DFT results

| compound | space group | system | functional | remark | result |
|---|---|---|---|---|---|
| Ho(OH)3 | P6_3/m | - | DFT-r2SCAN | - | Ho 5d orbital occupancy per atom 1.2; band center ε_5d − E_VBM of occupied Ho states -2.96 eV; O 2p orbital occupancy per atom 5.0; band center ε_2p − E_VBM of occupied O states -2.60 eV; H 1s orbital occupancy per atom 0.3; band center ε_1s − E_VBM of occupied H states -5.41 eV |
| TlFeBr3 | Pnma | - | r²SCAN+U+rVV10 and HSE06 | - | static dielectric constant ε_0 12.5 |
| La2Pd2In3 | C2/m | - | DFT-r2SCAN | - | La 5d orbital occupancy per atom 2.1; DOS-weighted average of E − E_F over occupied La 5d states -2.08 eV; La 4f orbital occupancy per atom 0.2; DOS-weighted average of E − E_F over occupied La 4f states -1.73 eV; Pd 4d orbital occupancy per atom 9.3; DOS-weighted average of E − E_F over occupied Pd 4d states -3.31 eV |
| Na2U2SiO8F2 | I4_1/amd | conduction electrons | HSE06 with spin–orbit coupling | The electrons are so heavy that they may hop rather than move in bands, which the calculation assumes | (S²σ/τ)_max at room temperature 7.7 ×10¹⁰ W/(m K² s); (S²σ/τ)_max at T = 600 K 6.0 ×10¹⁰ W/(m K² s); (S²σ/τ)_max at T = 900 K 4.6 ×10¹⁰ W/(m K² s) |